Within HSE06, monoclinic LaTaO4 [P21/c] is found to have a theoretical least direct gap of 5.15 eV.
Within r2SCAN, FrBe4As3 [P4/mmm, no. 123] is found to have an energy above hull of 0.0 meV/atom, a density of 5.21 g/cm³ and a formation energy with spin-orbit coupling of -0.326 eV/atom.
Within HSE06, Li2PbSiSe3S [Cm, no. 8] is found to have a theoretical band gap of 2.6 eV.
Within r2SCAN, CaSi on Si(001), with segregated P is found to have an interface energy of 0.41 J/m².
Within r²SCAN+SOC, Mg3Ag2Zn [Cmmm] (remark: doubtful: it includes the strain energy of another functional's geometry) is found to have a formation energy of -0.2 eV/atom.
magnesium metagermanate ilmenite was studied in r2SCAN, where its bulk modulus equals 188 GPa. Measurements on MgGeO3 (R-3) find a bulk modulus of 195 GPa (ilmenite, powder, isothermal, diamond anvil cell XRD).
V10Ge6C [P-31m, no. 162] was studied in r2SCAN, where its magnetisation equals 0.060 T and its spin polarisation at Fermi level equals 21 %.
Ca2Ni5Cu12 [R-3m, no. 166] was studied in r2SCAN, where its bulk modulus equals 127 GPa.
Within r2SCAN, the (10-1) facet of La2ScAlS6 [P21/c, no. 14] (S-terminated, with S and S beneath) is found to have a tensile surface stress averaged over directions of 0.9 N/m.
PdBi [P63/mmc, no. 194] was studied in r2SCAN, where its percent change of axes for 1 percent of volume (a) equals 0.33 and its percent change of axes for 1 percent of volume (c) equals 0.34.
Within r2SCAN, Hf2TiPd2Ni2P4 [Pm, no. 6] (at a pressure of 8 GPa) is found to have a density of states within about 0.4 eV of the Fermi level of 0.277 states/eV per atom.
Within r2SCAN, La2Pt3Ga6 [P-62m, no. 189] is found to have an electrons per atom (filled shells, Ga 4s) of 1.1, a band centre from the Fermi level (filled shells, Ga 4s) of -6.36 eV, an electrons per atom (filled shells, Ga 4p) of 2.0 and a band centre from the Fermi level (filled shells, Ga 4p) of -3.31 eV.
Within r²SCAN+rVV10, InCrTe3 [P21/m] is found to have a formation energy of -0.4 eV/atom.
PbCdGe2Cl8 [P-1, no. 2] was studied in r²SCAN+rVV10 shifted to the HSE06 gap, where its onset of direct absorption at 1 per μm equals 3.95 eV, its theoretical onset above band gap equals 0.09 eV, its onset of direct absorption at 10 per μm equals 4.25 eV, its direct absorption at 589 nm equals 0.00 per μm and its efficiency of an ideal solar cell 0.5 μm thick by direct absorption equals 0.0 %.
The (111) facet of ZrReSi [P4/nmm, no. 129] was studied in r2SCAN, where its surface energy equals 1.7 J/m2.
Within r2SCAN, CoNiAl4 [P4/mmm, no. 123] is found to have a density of 4.203 g/cm³, a mean distance to the nearest neighbour of 2.429 Å, a mean distance from Co to its 8 nearest neighbours of 2.426 Å and a mean distance from Ni to its 8 nearest neighbours of 2.448 Å.